At the rev-vdW-DF2 level, ZrHfSnSe6 [P3m1] shows a conventional cell volume (Z = 1) of 229.8 Å³.

According to r2SCAN, Au2AgPd7Sn2 [Cm] has a cell volume (Z = 2) of 394.7 Å³ and a volume per atom of 16.45 Å³.